When Cu₂MgSiSe₂S₂ (Fmm2) is calculated with r2SCAN meta-GGA, the heat capacity at 50 K and constant volume is 52.8 J/(mol K), the heat capacity at 100 K and constant volume is 107.2 J/(mol K), the heat capacity at 200 K and constant volume is 160.0 J/(mol K), the heat capacity at 298 K and constant volume is 179.2 J/(mol K), the heat capacity at 600 K and constant volume is 193.6 J/(mol K) and the heat capacity at 1000 K and constant volume is 197.6 J/(mol K).
We ran r²SCAN+rVV10 on Ca₃SnTe₄ (P4/mmm) and found that its heat capacity at 50 K and constant volume is 96.8 J/(mol K), its heat capacity at 100 K and constant volume is 158.4 J/(mol K), its heat capacity at 200 K and constant volume is 187.2 J/(mol K), its heat capacity at 298 K and constant volume is 193.6 J/(mol K), its heat capacity at 600 K and constant volume is 198.4 J/(mol K) and its heat capacity at 1000 K and constant volume is 199.2 J/(mol K).